Computed values

PET-OMAD-S (machine-learned potential) gives CdZnPb2Sb4 (I-4) a cell volume of 542.4 Å³ and a number of atoms in the cell of 16.
r2SCAN meta-GGA gives CuMn5S8 (F-43m) a cell volume of 1007 Å³, a number of formula units Z of 4 and a volume per atom of 17.98 Å³.